First-principles data

DFT-PBEsol gives CdS (cadmium(II) sulfide) [P6_3mc] a unit-cell volume (8 atoms) of 198.5 Å³.
PET-OMat-S (machine-learned potential) predicts that the Zr-Nb-Fe-Co compound ZrNbFeCo3 [R3m] has a unit-cell volume (hexagonal axes, 18 atoms) of 241.0 Å³ and a volume per atom of 13.39 Å³.
DFT-HSE06 predicts that the copper calcium aluminum selenide CuCaAlSe3 [Cm] has a unit-cell volume of 309.6 Å³ and a number of formula units Z of 2.
r2SCAN+D3(BJ)+SOC gives the Pd-In-Sn compound PdInSn [P4_2/mmc] a unit-cell volume (Z = 2) of 130.7 Å³ and a volume per atom of 21.78 Å³.
DFT-r2SCAN predicts that NaH (sodium hydride) [R3m] has a unit-cell volume (hexagonal axes, 12 atoms) of 167.2 Å³ and a volume per atom of 13.93 Å³.
DFT-r2SCAN predicts that Cu3Be [P4/mmm] has a unit-cell volume (Z = 1) of 41.88 Å³.
DFT (LDA) gives Si4C [I-4m2] a unit-cell volume of 304.7 Å³, a number of formula units Z of 4 and a volume per atom of 15.23 Å³.
PET-OMat-S (machine-learned potential) gives the titanium vanadium oxide TiV3O6 [R3] a unit-cell volume (hexagonal axes, 30 atoms) of 324.4 Å³ and a volume per atom of 10.81 Å³.
PET-OMat-S (machine-learned potential) predicts that Cu4SnSiS6 [Cm] has a unit-cell volume (24 atoms) of 459.3 Å³ and a volume per atom of 19.14 Å³.
DFT-PBEsol gives Ga6PAs5 [P3m1] a unit-cell volume of 266.3 Å³ and a number of atoms in the cell of 12.
SevenNet-l3i5 (machine-learned potential) predicts that rock-salt InSb [Fm-3m] has a unit-cell volume (Z = 4) of 231.9 Å³.
DFT-r2SCAN gives the barium zinc oxide Ba3ZnO4 [R-3c] a unit-cell volume (hexagonal axes, 48 atoms) of 895.2 Å³.
DFT-PBEsol gives the Y-Sc-Ru-Ni compound YSc3Ru6Ni2 [R3m] a unit-cell volume (hexagonal axes) of 560.1 Å³, a number of atoms in the cell of 36 and a volume per atom of 15.56 Å³.
r2SCAN+rVV10 predicts that the gallium bismuth arsenide Ga4Bi3As [P-43m] has a unit-cell volume of 232.5 Å³ and a number of formula units Z of 1.
DFT-r2SCAN predicts that the potassium thallium silver selenide KTlAg6Se4 [Cm] has a unit-cell volume (Z = 2) of 577.9 Å³ and a volume per atom of 24.08 Å³.
PET-OMAD-S (machine-learned potential) gives PbZn2CdSSe3 [Pmm2] a unit-cell volume of 210.5 Å³ and a number of formula units Z of 1.
DFT-r2SCAN predicts that Hf3Mn2In3 [P-62m] has a unit-cell volume of 158.0 Å³ and a number of formula units Z of 1.
revPBE+D3 predicts that ZnTa2O6 [P42/mnm] has a unit-cell volume of 209.5 Å³ and a number of atoms in the cell of 18.
DFT-PBEsol predicts that Zn2Hg2SSeTe2 [Fmm2] has a unit-cell volume of 871.5 Å³ and a number of formula units Z of 4.
DFT-PBEsol gives the Rh-Bi compound RhBi2 [P-1] a unit-cell volume of 299.2 Å³, a number of formula units Z of 4 and a volume per atom of 24.94 Å³.
DFT-PBE predicts that CsCoI3 [P63/mmc] has a unit-cell volume (10 atoms) of 400.4 Å³ and a volume per atom of 40.04 Å³.
r2SCAN+D3(BJ) gives HfS2 (hafnium disulphide) [Cmc2_1] a unit-cell volume of 269.3 Å³, a number of atoms in the cell of 12 and a volume per atom of 22.44 Å³.
DFT-PBE gives the indium aluminum antimonide InAl2Sb3 [P3m1] a unit-cell volume of 194.0 Å³, a number of atoms in the cell of 6 and a volume per atom of 32.34 Å³.
optB88-vdW gives L12 Pt3Ag [Pm-3m] a unit-cell volume of 64.66 Å³, a number of formula units Z of 1 and a volume per atom of 16.17 Å³.
r2SCAN+D3(BJ) predicts that Hf3ZrTi2S4Se8 [P1] has a unit-cell volume of 419.4 Å³ and a number of formula units Z of 1.
vdW-DF-C09 gives Ga3Al3N4P2 [Cm] a unit-cell volume of 330.0 Å³ and a number of formula units Z of 2.
DFT-r2SCAN gives the strontium ruthenium oxide SrRuO5 [P4/nmm] a unit-cell volume (Z = 2) of 216.7 Å³.
DFT-PBE gives MgCdTe2 [P3m1] a unit-cell volume of 140.7 Å³ and a number of formula units Z of 1.
r2SCAN+rVV10 gives the Gd-Ir-In compound GdIrIn [P-62m] a unit-cell volume (9 atoms) of 191.2 Å³ and a volume per atom of 21.25 Å³.
PET-OMat-S (machine-learned potential) predicts that Sn2STe [P4/mmm] has a unit-cell volume of 117.2 Å³ and a number of formula units Z of 1.
DFT-r2SCAN gives In3Se2S2 [C2/m] a unit-cell volume of 703.9 Å³ and a number of atoms in the cell of 28.
DFT (LDA) gives Y2ScNiCu2Al3 [Amm2] a unit-cell volume (18 atoms) of 307.0 Å³ and a volume per atom of 17.06 Å³.